DFT results

Compound; Symmetry; Case; Functional; Remark; Result
monoclinic Ga9Pt3Y2; C2/c, No. 15; -; r²SCAN; -; atomic volume 17.1 Å³ per atom
CaZnF4(101) [I41/a]/LiRhO2(0001) [R-3m]; -; -; r2SCAN+rVV10 with HSE06 band edges; -; "valence band step from LiRhO2 to CaZnF4 -4.61 eV; conduction band step from LiRhO2 to CaZnF4 -0.17 eV"
orthorhombic Ti16Sr15TeO48; Fmm2, No. 42; -; HSE06; -; magnetic moment per atom 0.00 Bohr magnetons per atom
tetragonal RhCoTa2; P4/mmm, No. 123; -; r²SCAN; -; "unscreened intraband plasma energy 5.14 eV; lowest principal unscreened plasma frequency 3.67 eV; energy of the lowest-lying plasmon 9.94 eV; −ε′/ε″ (633 nm) 0.07; solar absorptance at zero transmittance 39 %; luminous transmittance of a 10 nm thick film 20 %"
Hf2N2O; C2/m; -1% biaxial strain in the (001) plane; PBEsol; -; atomic volume 11.4 Å³ per atom
rhombohedral Sn2Mn3Se2; R-3m, No. 166; -; r²SCAN; -; "Mn 3d PDOS at EF (states/eV/Mn atom) 0.50; Sn 5s PDOS at EF (states/eV/Sn atom) 0.027; Sn 5p PDOS at EF (states/eV/Sn atom) 0.44; Se 4p PDOS at EF (states/eV/Se atom) 0.17"
tetragonal Al5Sc4Ba; P4/mmm, No. 123; -; PET-MAD-S 1.6 (machine-learned potential); without LO-TO splitting; highest Γ-point phonon frequency 285 cm-1
monoclinic ThCeNa2Te4; P2/m, No. 10; -; r2SCAN+rVV10; -; "Drude plasma frequency 1.86 eV; vF,rms 2.49 ×10⁵ m/s; ρ0 × λ 39.8 ×10⁻¹⁶ Ω m²; minimum plasma frequency 1.63 eV; largest intraband plasma frequency 2.12 eV; product of resistivity and electron mean free path along the most favourable axis 31.5 ×10⁻¹⁶ Ω m²"
Ag3SF; R3; holes; HSE06 with spin–orbit coupling; -; "thermopower at 600 K for a doping level of 1e+18 cm⁻³ 732 μV/K; thermopower at 600 K for a doping level of 1e+19 cm⁻³ 533 μV/K; thermopower at 600 K for a doping level of 1e+20 cm⁻³ 337 μV/K; thermopower at 600 K for a doping level of 1e+21 cm⁻³ 156 μV/K"
tetragonal Os2EuP2; I4/mmm, No. 139; -; r²SCAN; -; "interband part of Im ε(ω) at a photon energy of 0.5 eV 29; interband part of Im ε(ω) at a photon energy of 0.75 eV 27; interband part of Im ε(ω) at a photon energy of 1 eV 20; interband part of Im ε(ω) at a photon energy of 1.25 eV 16; interband part of Im ε(ω) at a photon energy of 1.5 eV 15; interband part of Im ε(ω) at a photon energy of 2 eV 9.9"
monoclinic PbFeCa2O6; P21/c, No. 14; Na substituting for Ca, 1 of 8 replaced; PBEsol; "not the ground state; doubtful: the cell isn't fully relaxed"; "density of electronic states g(E) within roughly 0.4 eV on either side of the Fermi level 0.325 states/eV per atom; spin polarisation of the electronic states near the Fermi level -54.07 %; total spin moment per cell 10.19 μB; largest atomic spin magnetic moment 2.081 μB"
monoclinic HgPuP2O8; C2/m, No. 12; -; r²SCAN; -; "nearest-neighbour bond length d(P–O) 1.53 Å; nearest-neighbour bond length d(Hg–O) 2.01 Å; nearest-neighbour bond length d(Pu–O) 2.20 Å"
tetragonal Co4Ce2GeP3; P-4m2, No. 115; -; r²SCAN; -; "Ce 5d PDOS at EF (states/eV/Ce atom) 0.34; Ce 4f PDOS at EF (states/eV/Ce atom) 0.83; Co 3d PDOS at EF (states/eV/Co atom) 0.44; Ge 4s PDOS at EF (states/eV/Ge atom) 0.031; Ge 4p PDOS at EF (states/eV/Ge atom) 0.26; P 3p PDOS at EF (states/eV/P atom) 0.16"
orthorhombic Zr2HfN4; Pnma, No. 62; -; HSE06; -; theoretical VBM–CBM gap 0.57 eV
orthorhombic MgTbCsTe3; Cmcm, No. 63; -; r2SCAN+rVV10; -; "nearest-neighbour bond length d(Mg–Te) 2.75 Å; nearest-neighbour bond length d(Tb–Te) 3.12 Å; nearest-neighbour bond length d(Cs–Te) 3.81 Å"
monoclinic NbRb2Se2S; C2/m, No. 12; -; r2SCAN+rVV10; -; "principal EFG component Vzz at the Nb site -9.16 ×10²¹ V/m²; asymmetry parameter η of the Nb EFG tensor 0.82; magnitude of CQ(Nb) 70.8 MHz; max. NQR freq. (Nb) 11.1 MHz; principal EFG component Vzz at the S site -2.26 ×10²¹ V/m²; asymmetry parameter η of the S EFG tensor 0.23"